L12 TiPt3 [Pm-3m] by r2SCAN => absolute Raman scattering efficiency of the strongest line 0 ×10⁻⁹ per cm per sr, sum of the scattering efficiencies of all Raman lines 0 ×10⁻⁹ per cm per sr
rock-salt HfN [Fm-3m] by r2SCAN => absolute Raman scattering efficiency of the strongest line 0 ×10⁻⁹ per cm per sr, sum of the scattering efficiencies of all Raman lines 0 ×10⁻⁹ per cm per sr